DFT results

Formula & Space group & Theory & Result \\
\hline
anatase TiO2 & I41/amd & PBE+U & unit cell volume (12 atoms) 141.4 Å³ \\
L11 PtPd & R-3m & PET-OMAD-S (machine-learned potential) & volume of the conventional unit cell (hexagonal axes, Z = 3) 88.28 Å³ \\